SevenNet-l3i5 (machine-learned potential) run on WMoIrNi (Pmmm, No. 47) finished: shear modulus (Hill average) = 95.49 GPa, Young's modulus (Hill average) = 259.8 GPa, Poisson's ratio (Hill average) = 0.360, longitudinal speed of sound in a polycrystal = 5.330 km/s, transverse speed of sound in a polycrystal = 2.490 km/s, elastic Debye temperature = 343.8 K
PBEsol run on Cs2TeI6 (Fm-3m, No. 225) finished: shear modulus (Hill average) = 6.00 GPa, Young's modulus (Hill average) = 15.37 GPa, elastic constant C11 = 17.31 GPa, elastic constant C12 = 8.95 GPa, elastic constant C44 = 7.64 GPa
PET-OMat-S (machine-learned potential) run on CaCoPtO6 (P312, No. 149) finished: shear modulus (Hill average) = 41.62 GPa, Young's modulus (Hill average) = 109.3 GPa, elastic constant C11 = 193.0 GPa, elastic constant C12 = 103.8 GPa, elastic constant C13 = 63.35 GPa, elastic constant C33 = 102.3 GPa
EAM (force field) run on Ag7PdAl (Imm2, No. 44) finished: shear modulus (Hill average) = 33.42 GPa, Young's modulus (Hill average) = 90.54 GPa, highest zone-centre vibration of the computed cell = 226.1 cm⁻¹, energy of mixing from Pd8Al and Ag8Al in the I4/mmm structure = 23.80 meV/atom, Poisson's ratio (Hill average) = 0.355, longitudinal speed of sound in a polycrystal = 3.882 km/s